1. chalcopyrite copper gallium ditelluride (CuGaTe2): r²SCAN+rVV10 phonon entropy S_ph(50 K) 24.4 J/(mol K), phonon entropy S_ph(100 K) 63.6 J/(mol K), phonon entropy S_ph(200 K) 121.2 J/(mol K), phonon entropy S_ph(298 K) 158.8 J/(mol K), phonon entropy S_ph(600 K) 227.2 J/(mol K), phonon entropy S_ph(1000 K) 277.6 J/(mol K)
2. La₄NiRh₂ in Fdd2: r2SCAN meta-GGA ΔE_hull 53 meV per atom, crystal binding energy relative to isolated atoms 4.99 eV atom⁻¹, DOS at E_F 0.64 per eV per atom, band value of the electronic specific heat coefficient 10.57 mJ/(mol K²), D_calc 6.89 g cm⁻³
3. HfTiMnCo in F-43m: r2SCAN meta-GGA ΔE_hull 85 meV per atom, crystal binding energy relative to isolated atoms 4.95 eV atom⁻¹, DOS at E_F 0.33 per eV per atom, band value of the electronic specific heat coefficient 3.12 mJ/(mol K²), D_calc 9.90 g cm⁻³, formation energy per atom including spin-orbit coupling -0.207 eV atom⁻¹
4. CrB-type niobium monoboride (NbB) in Cmcm, (010) biaxial strain, ε = +3%: PBEsol+DMFT Sommerfeld parameter γ 1.252 mJ/(mol K²) [measured: unstrained NbB (Cmcm): Sommerfeld coefficient 1.55 mJ/(mol K²)]
5. Al₄AuFe₃ in P4/mmm: r2SCAN meta-GGA ΔE_hull 85 meV per atom, crystal binding energy relative to isolated atoms 4.21 eV atom⁻¹, DOS at E_F 0.61 per eV per atom, band value of the electronic specific heat coefficient 11.52 mJ/(mol K²), D_calc 7.47 g cm⁻³, formation energy per atom including spin-orbit coupling -0.251 eV atom⁻¹
6. Al₂PtTi in P4/mmm: PBEsol+DMFT Sommerfeld parameter γ 5.500 mJ/(mol K²)
7. Sr2B2O5 in P21/c: r2SCAN meta-GGA heat capacity at 50 K and constant volume 29.7 J/(mol K), heat capacity at 100 K and constant volume 74.7 J/(mol K), heat capacity at 200 K and constant volume 121.5 J/(mol K), heat capacity at 298 K and constant volume 148.5 J/(mol K), heat capacity at 600 K and constant volume 191.7 J/(mol K), heat capacity at 1000 K and constant volume 210.6 J/(mol K)
8. InTi in Pmma: r2SCAN meta-GGA frequency of the lowest Γ-point optical mode (negative values denote imaginary frequencies) 78.43 cm^-1, linear CTE α_avg (300 K) 12.11 ×10⁻⁶ K⁻¹, Gruneisen gamma at 300 K 1.745, constant-pressure heat capacity (Cp) at 300 K 49.82 J/(mol K), entropy at 298.15 K 71.12 J/(mol K)